Calculated properties

When purpurite (MnPO4) is calculated with r2SCAN+U+rVV10, the density is 3.70 g/cm³ and the energy above competing phases is 18 meV/atom. Experimentally, it has a density of 3.4 g/cm³ (purpurite).

We ran GGA-PBEsol on cubic Lu-Rh compound LuRh3 in Pm-3m (wavelength: 633, thickness: 10) and found that its yellowness b* is 6, its chroma C* is 6, its share of sunlight that a flat surface absorbs is 27 %, its share of daylight that a film 10 nm thick passes is 22 % and its width of the hyperbolic range of photon energy is 0.00 eV.

We ran PBE+D3(BJ) on a free-standing 2D crystal of monoclinic SnGeS2Se2 in Pm (1-layer-thick film) and found that its cleavage energy is 0.35 J/m2.

We ran r2SCAN+U+rVV10 on monoclinic chromium tantalum oxide CrTa2O6 in P21/c and found that its density is 8.18 g/cm³ and its energy above competing phases is 23 meV/atom.

When triclinic Ca2CN in P-1 is calculated with r2SCAN meta-GGA, the magnetic moment is 0.00 μB/atom.

We ran r2SCAN+U on NiCoF6 in P2/c and found that its magnetic moment is 0.00 μB/atom.

When CrNb3Se6 in P6322 is calculated with GGA-PBE, the density is 6.60 g/cm³, the energy above competing phases is -49 meV/atom, the cohesive energy is 4.93 eV/atom and the states at Fermi level is 0.26 per eV per atom.

When B2 YZn in Pm-3m (+1% biaxial strain in the (001) plane) is calculated with GGA-PBEsol, the computed band gap is 0.00 eV. As measured, unstrained YZn (Pm-3m) has a band gap of 0 eV (a metal, no gap).

When monoclinic rubidium tantalum copper phosphide Rb5TaCu2P4 in P21/c is calculated with r2SCAN meta-GGA, the lattice thermal conductivity in its best direction at 300 K by the Boltzmann equation in r2SCAN is 0.59 W/(m K), the free path beyond which half of the heat is carried at 300 K by the Boltzmann equation in r2SCAN is 7.0 nm, the mean lattice thermal conductivity with one isotope of each element at 300 K by the Boltzmann equation in r2SCAN is 0.43 W/(m K) and the share of the heat-carrying phonons' scattering that is by four-phonon collisions at 300 K by the Boltzmann equation in r2SCAN is 10 %.

When the point defect O(i)⁰ in trigonal Mg3SbBi in P3m1 (in-plane strain: -0.8% biaxial, plane: (0001), cell size: 45 atoms, μi = μi(pure element)) is calculated with GGA-PBE (remark: doubtful: it includes the strain energy of another functional's geometry), the formation energy is -3.20 eV.

We ran r2SCAN+rVV10 on HgAu2SiTe4 in I-4 and found that its density is 7.50 g/cm³ and its cohesive energy is 2.95 eV/atom.

We ran r2SCAN meta-GGA on orthorhombic Ca-Pt-Ga compound CaPtGa2 in Cmcm and found that its magnetic moment is 0.00 μB/atom.

We ran PET-OMat-S (machine-learned potential) on a free-standing 2D crystal of rhombohedral GeBi2Te4 in R3m (1-layer-thick film) (remark: doubtful: it includes the strain energy of another functional's geometry) and found that its cleavage energy is 0.08 J/m2.

When the (010) face of orthorhombic BaCl2 (t_film = 9.3 Å) is calculated with PBE0@PBE, the computed band gap is 7.06 eV.

When akimotoite (MgSiO3) in R-3 is calculated with G0W0@r2SCAN, the least direct gap by G0W0 from r2SCAN is 9.81 eV and the excess of the least direct gap over the band gap by G0W0 from r2SCAN is 0.11 eV. Measurements on MgSiO3 (enstatite, Pbca) find a band gap of 8.8 eV (300 K, normal-incidence specular reflectance).

When orthorhombic bismuth gallium oxide BiGaO3 in Pcca is calculated with HSE06 hybrid DFT, the computed least direct gap is 3.18 eV, the computed band gap with spin-orbit coupling is 2.96 eV, the density is 7.74 g/cm³ and the energy above competing phases is 15 meV/atom.